r2SCAN with HSE06 band edges predicts that Si incorporated on the Al sublattice in Al₄CO₄ (aluminium tetraoxycarbide) (Cmc2₁, orthorhombic) (8b site (0.23, 0.34, 0.79), under growth conditions most favorable to the defect) has a midgap formation energy of 0.99 eV. r2SCAN+D3(BJ)-ATM gives C₂H₈NO₂P (P2₁/c, monoclinic) a calculated bandgap energy of 5.67 eV. r²SCAN predicts that InF3 (Pnma) has a mean Bader atomic volume of indium of 11.1 Å^3 and a mean Bader atomic volume of fluorine of 16.3 Å^3. r²SCAN gives Tm₅Si₂Sb₂ (Cmce, orthorhombic) a mean net atomic charge of Tm from Bader analysis of 1.50 e, a mean net atomic charge of Si from Bader analysis of -1.99 e and a mean net atomic charge of Sb from Bader analysis of -1.75 e. r²SCAN predicts that Hf4Cr2In5 (P2/m) has a net magnetic moment μ of 0.45 μB per atom. r2SCAN+rVV10 predicts that a-Al₂O₃-BaO-B₂O₃ (molar ratio 40.7:51.9:7.4) (remark: a learned potential made the glass; this method failed its lab check; its conductivities tend to be low) has a thermal conductivity at 300 K from Allen-Feldman theory of 0.609 W/(m K) and an α(300 K) of 0.321 mm²/s. r²SCAN predicts that copper chromium tantalum sulfide (Cu₂Cr₃TaS₈) (Pmma, orthorhombic) has a Cu 3d partial density of states at the Fermi level per eV per Cu atom of 0.31, a Cr 3d partial density of states at the Fermi level per eV per Cr atom of 0.15, a Ta 5d partial density of states at the Fermi level per eV per Ta atom of 0.35 and a S 3p partial density of states at the Fermi level per eV per S atom of 0.21. r²SCAN gives Mo₃Pd intermetallic (Pm3̄n, cubic) a V/N of 15.4 Å3/atom.